Computed values

formula  space group  functional  result
tetragonal Ac5GeTe4  I4/m, #87  PBEsol  cell volume 713.2 Å³; number of atoms in the cell 20; volume per atom 35.66 Å³
cubic PdTaF6  Fm-3m, #225  PET-MAD-S 1.6 (machine-learned potential)  cell volume (Z = 4) 640.7 Å³
SnSb2Te4  C2/m  rev-vdW-DF2  cell volume 458.3 Å³; number of formula units Z 2
Sr3CoNbO7  Aea2  r2SCAN+U  cell volume 647.5 Å³; number of formula units Z 4; volume per atom 13.49 Å³